First-principles data

According to r²SCAN+rVV10, orthorhombic RaInSb [Pnma] has a states at the Fermi level of 0.056 per eV per atom. According to r²SCAN+rVV10, triclinic C$_7$H$_8$AuBrN$_2$ [P$\bar{1}$] has an elastic constant (C11) of 25.4 GPa, an elastic constant (C12) of 1.9 GPa, an elastic constant (C13) of 9.9 GPa, an elastic constant (C22) of 21.7 GPa, an elastic constant (C23) of 8.7 GPa and an elastic constant (C33) of 27.5 GPa. At the Eliashberg theory (on r²SCAN's linear response, with PBEsol's spin-orbit correction) level, tetragonal YCuSb$_2$ [P4/nmm] shows a Sommerfeld coefficient γ in r2SCAN, with any correction for spin-orbit coupling of 4.12 mJ/(mol K²), a superconducting temperature by anisotropic Eliashberg theory in r2SCAN, with any correction for spin-orbit coupling of 0.4 K, an electron-phonon coupling λ of 0.42, a superconducting temperature by isotropic Eliashberg theory in r2SCAN, with any correction for spin-orbit coupling of 0.2 K, a London penetration depth without defects in r2SCAN, with any correction for spin-orbit coupling of 50 nm and a coherence length without defects in r2SCAN, with any correction for spin-orbit coupling of 3148 nm. At the r²SCAN level, Mo1 O6 U1 [P21/c] shows a density of 5.37 g/cm³, an energy above competing phases of -27 meV/atom and a cohesive energy of 6.20 eV/atom. At the r²SCAN level, hexagonal MoZn$_2$ [P6$_3$/mmc] shows a logarithmic mean energy of the phonons that couple in r2SCAN of 16.2 meV, a London penetration depth without defects in r2SCAN of 68 nm, a coherence length without defects in r2SCAN of 187 nm, a spread of the superconducting gap over the Fermi surface in r2SCAN of 37 % and a product of λ and the phonons' mean square energy in r2SCAN of 177 meV². At the r²SCAN level, cryolite (Na$_3$AlF$_6$) shows a mean Bader charge (Na) of 0.91 e, a mean Bader charge (Al) of 2.63 e and a mean Bader charge (F) of -0.89 e. According to r²SCAN, Ca5Mg4 [C2/m] has a mean Bader basin volume (Ca) of 20.0 Å³ and a mean Bader basin volume (Mg) of 48.9 Å³. According to r²SCAN, BaAu4In4 [P42/nmc] has a plasma frequency of 4.63 eV, a rms Fermi velocity of 6.98 ×10⁵ m/s, a resistivity times mean free path of 17.5 ×10⁻¹⁶ Ω m², a lowest plasma frequency of 4.07 eV, a highest plasma frequency of 4.89 eV and a resistivity times mean free path along best axis of 15.8 ×10⁻¹⁶ Ω m². According to r²SCAN, NaBiCrMoO8 [I-4] has a distance to the next valence band of 0.33 eV. According to r²SCAN, SrZrPd2 [P4/mmm] (-1.5% biaxial strain in the (001) plane) has a lowest optical phonon at the zone centre (negative if imaginary) of 65.44 cm⁻¹. At the r²SCAN level, C14 HfFe$_2$ [P6$_3$/mmc] shows a permittivity at 633 nm (ε1) of 3.4 and a permittivity at 633 nm (ε2) of 31. According to r²SCAN, trigonal Al$_3$Ti$_2$SbSiO$_{13}$ [P3] has a calculated least direct gap of 2.92 eV. According to LDA (VWN), Lu3PdNi2 [P4/mmm] has a density of states within about 0.2 eV of the Fermi level of 0.583 states/eV per atom. According to r²SCAN, Sc2GeO5 [C2/c] (-2% uniaxial strain along [010]) (remark: without LO-TO splitting) has a highest zone-center phonon of 862 cm-1. According to GGA-PBEsol, trigonal CdZn$_5$S$_4$Se$_2$ [P3m1] has an elastic Debye temperature of 294.0 K. At the r²SCAN level, orthorhombic Mg$_2$AgZn [Pmmm] shows a states at the Fermi level of 0.27 per eV per atom. At the r²SCAN level, rutile IrO$_2$ shows a plasma energy of 3.9 eV, a root mean square Fermi speed of 0.37 ×10⁶ m/s, a coupling weighted logarithmic mean phonon energy of 48 meV, a coupling weighted root mean square phonon energy of 64 meV, a lambda times mean square phonon energy of 690 meV² and a phonon energy below which half of lambda lies of 70 meV. According to r²SCAN, the (11$\bar{2}$0) surface of rhombohedral ordered Zr$_{0.5}$Ti$_{0.5}$As [R3m] (3.7 Å slab) has a density of states within about 0.2 eV of the Fermi level of 0.666 states/eV per atom. At the r²SCAN with spin–orbit coupling level, holes in tetragonal BaSr$_3$Ti$_4$O$_{12}$ [P4/mmm] shows a Seebeck coefficient at 900 K (doping 1e+18 per cm³) of 846 μV/K, a Seebeck coefficient at 900 K (doping 1e+19 per cm³) of 648 μV/K, a Seebeck coefficient at 900 K (doping 1e+20 per cm³) of 450 μV/K and a Seebeck coefficient at 900 K (doping 1e+21 per cm³) of 254 μV/K. According to LDA, delafossite PdCoO$_2$ [R$\bar{3}$m] ((0001) biaxial strain, ε = -1.2%) has a volume of 9.7 Å³/atom. At the HSE level, La on Hf's site in monoclinic HfO2 [P21/c] (remark: the host may rearrange around La_Hf(+1); the host may rearrange around La_Hf(+2)) shows a transition level above valence band (+2/+1) of 0.21 eV and a transition level below conduction band (+2/+1) of 5.48 eV. According to r²SCAN+rVV10 with HSE06 band edges, a Sb$_{\mathrm{Ge}}$ center in triclinic Tl$_2$GeSe$_3$ [P$\bar{1}$] has an emission width at 300 K (hole capture at charge 0) of 0.33 eV. According to r²SCAN, tetragonal Y$_5$Si$_3$ [I4/mcm] has a mean Bader charge (Y) of 1.35 e and a mean Bader charge (Si) of -2.24 e. At the r²SCAN level, orthorhombic AgRhO$_3$ [Pmma] shows a states at the Fermi level of 0.57 per eV per atom.